crystal	symmetry	method	result
La2SbI2	No. 164	vdW-DF3-opt2	volume of the conventional unit cell (Z = 1) 192.8 Å³; volume per atom 38.55 Å³
Al2Zn2Se5	No. 4	r2SCAN	volume of the conventional unit cell 432.4 Å³; number of formula units Z 2
Ge2TeS3	C2	PBE	volume of the conventional unit cell 344.0 Å³; number of formula units Z 2; volume per atom 28.67 Å³
Ag2PdMg	No. 123	r2SCAN	volume of the conventional unit cell (4 atoms) 65.72 Å³; volume per atom 16.43 Å³